Calculated properties

According to DFT (r2SCAN), Mg7Ga (P-6m2) has an interband ε2 (3 eV) of 3.6 and an interband ε2 (5 eV) of 0.65. At the DFT (r2SCAN) level, Pd6Zn5Si (Immm) shows an interband ε2 (3 eV) of 8.4 and an interband ε2 (5 eV) of 7.0. At the DFT (r2SCAN) level, Ti4Ta2Nb2Mo (P-1) shows an interband ε2 (3 eV) of 18 and an interband ε2 (5 eV) of 13. At the DFT (r2SCAN) level, BaYPt10 (Pmmm) shows an interband ε2 (0.5 eV) of 78, an interband ε2 (0.75 eV) of 50, an interband ε2 (1 eV) of 47, an interband ε2 (1.25 eV) of 38, an interband ε2 (1.5 eV) of 30 and an interband ε2 (2 eV) of 23. According to DFT (r2SCAN), Ni2VGa (P4/mmm) has an interband ε2 (3 eV) of 16 and an interband ε2 (5 eV) of 8.9. According to DFT (r2SCAN), Ca2YAu3 (Cmmm) has an interband ε2 (3 eV) of 6.8 and an interband ε2 (5 eV) of 5.8. At the DFT (r2SCAN) level, NaGa4 (I4/mmm) shows an interband ε2 (0.5 eV) of 56, an interband ε2 (0.75 eV) of 23, an interband ε2 (1 eV) of 11, an interband ε2 (1.25 eV) of 8.0, an interband ε2 (1.5 eV) of 11 and an interband ε2 (2 eV) of 20. At the DFT (r2SCAN) level, ZrPdAu (I4mm) shows an interband ε2 (3 eV) of 11 and an interband ε2 (5 eV) of 14. At the DFT (r2SCAN) level, Ba2Pd8As (Amm2) shows an interband ε2 (0.5 eV) of 39, an interband ε2 (0.75 eV) of 35, an interband ε2 (1 eV) of 33, an interband ε2 (1.25 eV) of 29, an interband ε2 (1.5 eV) of 22 and an interband ε2 (2 eV) of 18. According to DFT (r2SCAN), CaSc2Pd9 (P4/mmm) has an interband ε2 (0.5 eV) of 32, an interband ε2 (0.75 eV) of 14, an interband ε2 (1 eV) of 17, an interband ε2 (1.25 eV) of 12, an interband ε2 (1.5 eV) of 12 and an interband ε2 (2 eV) of 19. At the DFT (r2SCAN) level, GaAl4 (R-3m) shows an interband ε2 (0.5 eV) of 228, an interband ε2 (0.75 eV) of 80, an interband ε2 (1 eV) of 35, an interband ε2 (1.25 eV) of 22, an interband ε2 (1.5 eV) of 34 and an interband ε2 (2 eV) of 26. According to DFT (r2SCAN), Y3MgAg4 (P4/mmm) has an interband ε2 (0.5 eV) of 88, an interband ε2 (0.75 eV) of 44, an interband ε2 (1 eV) of 24, an interband ε2 (1.25 eV) of 14, an interband ε2 (1.5 eV) of 7.7 and an interband ε2 (2 eV) of 5.3. According to DFT (r2SCAN), CaPd3Al (Cm) has an interband ε2 (0.5 eV) of 56, an interband ε2 (0.75 eV) of 38, an interband ε2 (1 eV) of 32, an interband ε2 (1.25 eV) of 27, an interband ε2 (1.5 eV) of 22 and an interband ε2 (2 eV) of 15. According to DFT (r2SCAN), CaIrPtGe2 (P4/nmm) has an interband ε2 (3 eV) of 8.0 and an interband ε2 (5 eV) of 6.6. At the DFT (r2SCAN) level, Ti3MnFe4 (P4/mmm) shows an interband ε2 (3 eV) of 20 and an interband ε2 (5 eV) of 7.7. According to DFT (r2SCAN), TiMoB3 (Cmcm) has an interband ε2 (0.5 eV) of 56, an interband ε2 (0.75 eV) of 53, an interband ε2 (1 eV) of 41, an interband ε2 (1.25 eV) of 38, an interband ε2 (1.5 eV) of 31 and an interband ε2 (2 eV) of 22. At the DFT (r2SCAN) level, Ca3AgIn3Sn2 (P-62m) shows an interband ε2 (3 eV) of 13 and an interband ε2 (5 eV) of 4.3. At the DFT (r2SCAN) level, YFeBN (P4/nmm) shows an interband ε2 (0.5 eV) of 25, an interband ε2 (0.75 eV) of 11, an interband ε2 (1 eV) of 11, an interband ε2 (1.25 eV) of 19, an interband ε2 (1.5 eV) of 15 and an interband ε2 (2 eV) of 11. At the DFT (r2SCAN) level, Sr3RuC4 (C2/m) shows an interband ε2 (0.5 eV) of 15, an interband ε2 (0.75 eV) of 8.1, an interband ε2 (1 eV) of 10, an interband ε2 (1.25 eV) of 9.6, an interband ε2 (1.5 eV) of 11 and an interband ε2 (2 eV) of 15. At the DFT (r2SCAN) level, Ba5Mg4Zn4 (I4/m) shows an interband ε2 (0.5 eV) of 77, an interband ε2 (0.75 eV) of 51, an interband ε2 (1 eV) of 37, an interband ε2 (1.25 eV) of 25, an interband ε2 (1.5 eV) of 20 and an interband ε2 (2 eV) of 12. At the DFT (r2SCAN) level, La3Ag2Ga4 (C2/m) shows an interband ε2 (0.5 eV) of 36, an interband ε2 (0.75 eV) of 22, an interband ε2 (1 eV) of 36, an interband ε2 (1.25 eV) of 37, an interband ε2 (1.5 eV) of 29 and an interband ε2 (2 eV) of 22. At the DFT (r2SCAN) level, Zr5BN4 (I4/m) shows an interband ε2 (0.5 eV) of 59, an interband ε2 (0.75 eV) of 30, an interband ε2 (1 eV) of 13, an interband ε2 (1.25 eV) of 8.4, an interband ε2 (1.5 eV) of 5.6 and an interband ε2 (2 eV) of 4.8. According to DFT (r2SCAN), ScNbGaC (P-6m2) has an interband ε2 (0.5 eV) of 24, an interband ε2 (0.75 eV) of 16, an interband ε2 (1 eV) of 19, an interband ε2 (1.25 eV) of 29, an interband ε2 (1.5 eV) of 28 and an interband ε2 (2 eV) of 19. According to DFT (r2SCAN), CaLa2Ir2 (P4/mbm) has an interband ε2 (0.5 eV) of 54, an interband ε2 (0.75 eV) of 41, an interband ε2 (1 eV) of 28, an interband ε2 (1.25 eV) of 33, an interband ε2 (1.5 eV) of 38 and an interband ε2 (2 eV) of 22.